DFT results

Sr4Zn3HgAs4 [P1] by HSE06 hybrid DFT -> unit-cell volume 316.2 Å³, number of atoms in the cell 12
PbS₅Sn₄ [I4/mmm, #139] by MACE-MPA-0 (machine-learned potential) -> unit-cell volume (Z = 2) 510.9 Å³
Mo₂NZr [P4/nmm, #129] by vdW-DF2 -> unit-cell volume (8 atoms) 120.4 Å³
AgPa₂RbSe₆ [P3̄1m, #162] by r2SCAN+rVV10 -> unit-cell volume 337.8 Å³, number of atoms in the cell 10, volume per atom 33.78 Å³
GaLi₂Pd [F4̄3m, #216] by MS2 -> unit-cell volume 219.3 Å³, number of formula units Z 4
MgMoO₄Sc [Imma, #74] by SevenNet-0 (machine-learned potential) (remark: doubtful: it relaxed to a cell whose proportions differ from the given one's by over 8%) -> unit-cell volume 348.0 Å³, number of formula units Z 4
GaMgPt₂ [I4/mmm, #139] by r2SCAN meta-GGA -> unit-cell volume 119.4 Å³, number of atoms in the cell 8
Ag₂Mn [P4/nmm, #129] by optB88-vdW (remark: not the ground state) -> unit-cell volume (6 atoms) 97.81 Å³